{"compound": "Au4SnSb", "space_group": "P4mm", "method": "DFT-LDA", "volume of the unit cell (6 atoms) [Å³]": 118.0}
{"compound": "monoclinic K2PbHgO4", "space_group": "P2/m, no. 10", "method": "r²SCAN", "volume of the unit cell (Z = 1) [Å³]": 127.2}
{"compound": "La13Gd3O24", "space_group": "C2", "method": "r²SCAN", "volume of the unit cell [Å³]": 1430, "number of atoms in the cell": 80}
{"compound": "Hf3ZrO8", "space_group": "I-42m", "method": "PET-OMAD-S (machine-learned potential)", "volume of the unit cell [Å³]": 262.1, "number of formula units Z": 2}
{"compound": "epsilon-hafnium dihydride", "method": "rev-vdW-DF2", "volume of the unit cell (Z = 2) [Å³]": 51.78}
{"compound": "CaSmAlSiO6", "space_group": "R3", "method": "r²SCAN", "volume of the unit cell (hexagonal axes) [Å³]": 293.1, "number of formula units Z": 3}
{"compound": "triclinic Fe5(PO4)4", "space_group": "P-1, no. 2", "method": "r²SCAN", "volume of the unit cell (Z = 1) [Å³]": 302.2}
{"compound": "rhombohedral POI3", "space_group": "R3m, no. 160", "method": "optB86b-vdW", "volume of the unit cell (hexagonal axes, 15 atoms) [Å³]": 549.0, "volume per atom [Å³]": 36.60}
{"compound": "monoclinic LiLa3MnO7", "space_group": "P2_1/m, no. 11", "method": "r2SCAN+U", "volume of the unit cell [Å³]": 297.8, "number of atoms in the cell": 24}
{"compound": "CdTaN2", "space_group": "I41/amd", "method": "r²SCAN", "volume of the unit cell [Å³]": 190.0, "number of atoms in the cell": 16, "volume per atom [Å³]": 11.88}
{"compound": "In3Ga3As2Sb4", "space_group": "Pmm2", "method": "PET-OMAD-S (machine-learned potential)", "volume of the unit cell (Z = 1) [Å³]": 352.6, "volume per atom [Å³]": 29.38}
{"compound": "double perovskite Sr2AlTaO6", "space_group": "Fm-3m", "method": "AM05", "volume of the unit cell [Å³]": 473.1, "number of formula units Z": 4}